Task: estimate the r²SCAN result for W3Pb in P4/nmm.
Answer: cell volume (Z = 20) 1554 Å³ and volume per atom 19.42 Å³

Q: What does r²SCAN give for ThGe2 in Cmcm?
A: The cell volume V is 283.0 Å³ and the number of formula units Z is 4.

Task: estimate the r2SCAN+rVV10 result for Fe2NiPdAl4 in P4/mmm.
Answer: cell volume V (Z = 1) 100.9 Å³

Q: What does HSE give for In(SeO3)(OH) in P-1?
A: The unit cell volume (Z = 4) is 371.3 Å³.

Q: What does r2SCAN+rVV10 give for Sc5Te4Se4 in P2/m?
A: The volume of the conventional unit cell is 356.2 Å³ and the number of formula units Z is 1.

Task: estimate the GGA-PBEsol result for LuSc2InGaN5 in Imm2.
Answer: unit cell volume 230.7 Å³, number of atoms in the cell 20 and volume per atom 11.54 Å³

Q: What does r2SCAN+rVV10 give for CuTiS2 in P-3?
A: The cell volume is 1325 Å³ and the number of formula units Z is 20.

Task: estimate the HSE result for La4Ti3O12 in R-3.
Answer: cell volume (hexagonal axes) 696.5 Å³ and number of atoms in the cell 57

Q: What does GGA-PBEsol give for Ir5Co7 in P3m1 (remark: not the ground state)?
A: The unit cell volume is 146.4 Å³ and the number of atoms in the cell is 12.

Q: What does mBEEF give for PdCu3 in P63/mmc?
A: The unit cell volume (8 atoms) is 98.13 Å³.

Task: estimate the r²SCAN result for MgPtO3 in C2/m.
Answer: unit cell volume 223.4 Å³ and number of formula units Z 4

Task: estimate the SevenNet-0 (machine-learned potential) result for LuScAu2O6 in P2/m.
Answer: cell volume (10 atoms) 137.3 Å³

Task: estimate the r²SCAN result for MgNiH3 in Pm-3m.
Answer: cell volume 36.40 Å³ and number of atoms in the cell 5

Task: estimate the HSE result for TaNb2W2Mo in Cmmm.
Answer: unit cell volume (Z = 2) 199.0 Å³ and volume per atom 16.58 Å³

Q: What does GGA-PBEsol give for YIn3N4 in Pm-3m?
A: The cell volume V (8 atoms) is 104.3 Å³.

Task: estimate the GGA-PBE result for LaAlO3 in I4/mcm.
Answer: cell volume V 221.9 Å³ and number of atoms in the cell 20